Calculated properties

* rhombohedral CuFN (space group #166): r2SCAN+D4 cell volume V (hexagonal axes, Z = 6) 250.7 Å³, volume per atom 13.93 Å³